Calculated properties

| crystal | symmetry | system | theory | remark | result |
|---|---|---|---|---|---|
| CoPd5 | P-6m2 | -0.8% biaxial strain in the (0001) plane | MVS | - | D(E) averaged from about 0.2 eV below to about 0.2 eV above E_F 1.104 states/eV per atom; spin polarisation near the Fermi level -67.25 %; maximum local spin moment 2.237 μ_B |
| VNi2Ga | I4/mmm | (100) surface, 5.9 Å film | HSE06 | - | D(E) averaged from about 0.2 eV below to about 0.2 eV above E_F 0.540 states/eV per atom |
| PaRu2In | Fm-3m | -0.8% biaxial strain in the (001) plane | rVV10 | doubtful: the average over energy may be far from the value at the Fermi level itself, and can even change the other way | D(E) averaged from about 0.2 eV below to about 0.2 eV above E_F 0.804 states/eV per atom; average Fermi velocity 1.630 10⁵ m/s |
| In3GaTe4 | Pmmm | - | PBEsol+D3(BJ) | - | D(E) averaged from about 0.2 eV below to about 0.2 eV above E_F 0.456 states/eV per atom |
| monoclinic Zr₂RhAu₆ | C2/m | (010) face, 5.8 Å film | SCAN+rVV10 | - | D(E) averaged from about 0.2 eV below to about 0.2 eV above E_F 0.497 states/eV per atom |
| rhombohedral CaZnAl₂ | R3̄m | - | r2SCAN+D3(BJ)+SOC | - | D(E) averaged from about 0.2 eV below to about 0.2 eV above E_F 0.379 states/eV per atom; average Fermi velocity 6.807 10⁵ m/s |
| 2H-NbS₂ | P6₃/mmc | +4.5% shear strain between [1-100] and [0001] | HSE06+D3(BJ) | - | D(E) averaged from about 0.2 eV below to about 0.2 eV above E_F 0.710 states/eV per atom; E_strain 3.003 meV per atom; shear stress τ 1.155 GPa |
| HfSi₂ | - | (0001)-oriented slab, about 11 Å thick, with V for the outermost Hf | r2SCAN | - | D(E) averaged from about 0.2 eV below to about 0.2 eV above E_F 0.410 states/eV per atom; spin polarisation near the Fermi level 0.24 %; maximum local spin moment 1.569 μ_B |
| hexagonal Ti₂RhPtGa₂ | P6̄m2 | - | HSE06 | - | D(E) averaged from about 0.2 eV below to about 0.2 eV above E_F 0.426 states/eV per atom |
| ZnVO3 | Pnma | (001) surface, 7.5 Å film | r2SCAN | - | D(E) averaged from about 0.2 eV below to about 0.2 eV above E_F 0.196 states/eV per atom; spin polarisation near the Fermi level 100 %; maximum local spin moment 1.358 μ_B |
| tetragonal TaW₅Mo₄ | P4/mmm | +3% biaxial strain in the (001) plane, other dimensions held | r2SCAN-L | doubtful | D(E) averaged from about 0.2 eV below to about 0.2 eV above E_F 0.543 states/eV per atom |
| cubic Zn₆In₂N | Fm3̄m | - | HSE06 | doubtful: the k-mesh, or the interpolation on it, may be too coarse | D(E) averaged from about 0.2 eV below to about 0.2 eV above E_F 0.216 states/eV per atom |
| cubic Mg₂Sc₆N | Fm3̄m | - | r2SCAN | - | D(E) averaged from about 0.2 eV below to about 0.2 eV above E_F 0.802 states/eV per atom; G_VRH 46.96 GPa; VRH-averaged elastic modulus E 113.6 GPa; C11 103.9 GPa; C12 45.63 GPa; C44 64.68 GPa |
| trigonal TiTa₃C₂P₂ | P3m1 | - | r2SCAN | - | D(E) averaged from about 0.2 eV below to about 0.2 eV above E_F 0.254 states/eV per atom |
| cubic WRu | Pm3̄m | on the lattice of TiRu | PBEsol | - | D(E) averaged from about 0.2 eV below to about 0.2 eV above E_F 1.768 states/eV per atom; average Fermi velocity 3.680 10⁵ m/s; spin polarisation near the Fermi level 11.04 %; C11 33.94 GPa; C12 565.3 GPa; C44 119.7 GPa |
| trigonal PtNiCuAl₃ | P3m1 | - | r2SCAN+rVV10 | - | D(E) averaged from about 0.2 eV below to about 0.2 eV above E_F 0.236 states/eV per atom |